First-principles data

| Crystal | Space group | System | Functional | Result |
|---|---|---|---|---|
| W$_2$P$_3$ | C2/m | neutral vacancy on the phosphorus sublattice (site 1 of 3), 30-atom supercell | GGA-PBEsol | average DOS within approximately ±0.4 eV of the Fermi level 0.416 states/eV per atom |
| Ga$_5$As$_2$PS$_3$ | Pmm2 | - | r²SCAN with spin–orbit coupling | undoped thermopower S at 900 K with relaxation time inversely proportional to the DOS -849 uV/K |